DFT results

We ran revPBE on sodium β-alumina (NaAl11O17) and found that its elastic constant C33 is 244 GPa, its elastic constant C44 is 39.9 GPa and its elastic constant C66 is 90.4 GPa. In experiments on NaAl11O17 (P63/mmc), the C33 is 230 GPa (beta alumina, single crystal, optical interferometry), the C44 is 50 GPa (beta alumina, single crystal, inelastic neutron scattering) and the C66 is 108 GPa (beta alumina, single crystal, optical interferometry).

When SrPt6B2 in P6/mmm, #191 is calculated with PBEsol, the elastic constant C33 is 407.5 GPa, the elastic constant C44 is 17.37 GPa and the Poisson's ratio (Hill average) is 0.382.

We ran vdW-DF-cx on PbFeO(BO3) in Pnma, #62 and found that its elastic constant C33 is 149 GPa, its elastic constant C44 is 66.2 GPa and its elastic constant C66 is 31.7 GPa.

We ran PBEsol on HfTa3Nb2C6 in P3m1, #156 and found that its elastic constant C33 is 569.0 GPa, its elastic constant C44 is 261.5 GPa, its Poisson's ratio (Hill average) is 0.215, its longitudinal speed of sound in a polycrystal is 7.145 km/s, its transverse speed of sound in a polycrystal is 4.305 km/s and its elastic Debye temperature is 634.2 K.

We ran AM05 on strontianite (SrCO3) in Pnma and found that its elastic constant C33 is 100 GPa, its elastic constant C44 is 35.0 GPa and its elastic constant C66 is 24.0 GPa.

We ran PBEsol on CrCoPt6 in P4mm and found that its elastic constant C33 is 367.2 GPa, its elastic constant C44 is 134.8 GPa, its largest spin moment on one atom is 2.624 μB, its Poisson's ratio (Hill average) is 0.315, its longitudinal speed of sound in a polycrystal is 4.673 km/s and its transverse speed of sound in a polycrystal is 2.429 km/s.

We ran HSE06 on ZrAuAl in P63/mmc, #194 and found that its elastic constant C33 is 165.8 GPa, its elastic constant C44 is 86.19 GPa, its Poisson's ratio (Hill average) is 0.264, its longitudinal speed of sound in a polycrystal is 5.013 km/s, its transverse speed of sound in a polycrystal is 2.838 km/s and its elastic Debye temperature is 356.1 K.

When CaRhBi2 in P4/nmm, #129 is calculated with PBEsol, the elastic constant C33 is 76.10 GPa, the elastic constant C44 is 24.26 GPa, the Poisson's ratio (Hill average) is 0.302, the longitudinal speed of sound in a polycrystal is 3.019 km/s, the transverse speed of sound in a polycrystal is 1.608 km/s and the elastic Debye temperature is 183.9 K.